We ran r2SCAN on a neutral Sb vacancy in Ga4NP2Sb (Pmm2) (32-atom cell) and found that its density of states within about 0.4 eV of the Fermi level is 0.141 states/eV per atom.
We ran r2SCAN+SOC on a neutral vacant Zn site (Va_Zn) (next to 10 Zn) in triclinic SrAuZn₁₁ (P1̄) (calculated in a cell of 26 atoms) and found that its density of states within about 0.4 eV of the Fermi level is 0.321 states/eV per atom.
We ran optB88-vdW on a neutral vacant Ga site (Va_Ga) in tetragonal Ta₅GaSi₂ (I4/mcm) (calculated in a cell of 32 atoms) and found that its density of states within about 0.4 eV of the Fermi level is 0.453 states/eV per atom.
We ran r2SCAN on monoclinic Ti₄Ag₂Al₉Fe (Cm) (near configuration) and found that its density of states within about 0.4 eV of the Fermi level is 0.471 states/eV per atom, its spin polarisation near the Fermi level is -6.52 %, its net spin moment of the cell is 4.398 μB and its largest spin moment on one atom is 2.804 μB.
We ran vdW-DF2 on a neutral vacant Zn site (Va_Zn) (next to 2 Pd and 10 Zn) in cubic PdZn₇ (Fm3̄m) (calculated in a cell of 32 atoms) and found that its density of states within about 0.4 eV of the Fermi level is 0.263 states/eV per atom.
We ran BEEF-vdW on Fe4GaZn (P-1) and found that its density of states within about 0.4 eV of the Fermi level is 0.477 states/eV per atom, its spin polarisation near the Fermi level is -0.41 % and its largest spin moment on one atom is 2.318 μB.
We ran SOGGA on substitutional As on the N site (As_N) (site 4 of 4) in trigonal VW₄CN₄ (P3m1) (sublattice concentration 1/16) and found that its density of states within about 0.4 eV of the Fermi level is 0.353 states/eV per atom.
We ran r2SCAN on NbV3Au2 (P-1) and found that its density of states within about 0.4 eV of the Fermi level is 0.926 states/eV per atom and its highest zone-centre vibration of the computed cell is 283.6 cm⁻¹.
When tetragonal MnPtO₄ (I4₁md) is calculated with AM05, the density of states within about 0.4 eV of the Fermi level is 0.408 states/eV per atom and the largest spin moment on one atom is 2.405 μB.
We ran r2SCAN on orthorhombic ordered BAl₀.₅In₂.₅Sb₂As₂ (Imm2) and found that its density of states within about 0.4 eV of the Fermi level is 0.087 states/eV per atom and its energy of mixing from BAl3Sb2As2 and BIn3Sb2As2 in the Cmm2 structure is 9.409 meV/atom.
When Zn substituting for Al (site 1 of 3) in InAl5 (P4/mmm) (1 in 20) is calculated with LDA (remark: doubtful: the k-mesh, or the interpolation on it, may be too coarse), the density of states within about 0.4 eV of the Fermi level is 0.388 states/eV per atom.
We ran HSE06 on orthorhombic Hf₄Zr₁₁MoC₈N₈ (Fmm2) and found that its density of states within about 0.4 eV of the Fermi level is 0.224 states/eV per atom.
We ran vdW-DF2 on orthorhombic Ni₂CuPb (Pmmn) and found that its density of states within about 0.4 eV of the Fermi level is 0.568 states/eV per atom.
When Ba2Ti2Fe2As4O (Fmmm) is calculated with r2SCAN, the density of states within about 0.4 eV of the Fermi level is 0.610 states/eV per atom.
When Ti5Pb3 (P63/mcm) is calculated with rev-vdW-DF2, the density of states within about 0.4 eV of the Fermi level is 1.082 states/eV per atom.
When monoclinic Sc₆Mn₃AlGa₂C₃ (C2/m) (-0.8% [100] uniaxial strain) is calculated with r2SCAN, the density of states within about 0.4 eV of the Fermi level is 0.365 states/eV per atom, the energy relative to the unstrained cell is 0.625 meV/atom and the uniaxial stress, positive in tension is -1.637 GPa.
When substitutional Ni on the Al site (Ni_Al) (site 2 of 2) in tetragonal MgZr₁₂Al₃ (P4/mmm) (sublattice concentration 1/6) is calculated with HSE06, the density of states within about 0.4 eV of the Fermi level is 0.755 states/eV per atom.
We ran TM on substitutional C on the N site (C_N) (next to 2 Hf and 4 Nb) in tetragonal HfNb₄N₅ (I4/m) (sublattice concentration 1/20) and found that its density of states within about 0.4 eV of the Fermi level is 0.319 states/eV per atom.
We ran r2SCAN on substitutional Cu on the Nb site (Cu_Nb) in A15 Nb₃Sn (Pm3̄n) (sublattice concentration 1/24) and found that its density of states within about 0.4 eV of the Fermi level is 0.906 states/eV per atom.
We ran r2SCAN on Zn substituting for Al (next to 5 As and 1 P) in GaAl6P3As4 (C2/m) (1 in 18) and found that its density of states within about 0.4 eV of the Fermi level is 0.347 states/eV per atom.